First-principles data

Within DFT-r2SCAN, BeSiN$_2$ (Pmc2$_1$) is found to have a total spin moment of 0.00 μB/formula unit.